Within DFT (PBE), Co<sub>2</sub>FeMg (#123) (remark: another spin order may be lower) is found to have a net moment of 4.90 μB per formula unit.